DFT results

- RbCaScCl6 (P-31c): r2SCAN+rVV10 elastic modulus c11 36.6 GPa, elastic modulus c12 21.2 GPa, elastic modulus c13 12.9 GPa, elastic modulus c33 12.8 GPa, elastic modulus c44 9.1 GPa, elastic modulus c15 4.6 GPa
- chalcopyrite magnesium silicon nitride, 600 K: r2SCAN median mean free path Λ of thermal energy carriers 43 nm, median group velocity of heat-carrying phonons 5.8 km/s, median lifetime of the phonons responsible for heat conduction 6.3 ps
- SrHf(PO4)2 (C2/m): r2SCAN Hf NQCC (absolute value) 1582 MHz, highest nuclear quadrupole resonance frequency of hafnium 334 MHz, zz component of the P electric-field-gradient tensor in its principal axis system -3.21 ×10²¹ V/m², P quadrupolar asymmetry parameter ηQ 0.01
- HfZr3 (Pmm2): r2SCAN CIELAB lightness 83, a* (CIELAB colour) -2, CIE b* 2, C* value in CIELAB color space 3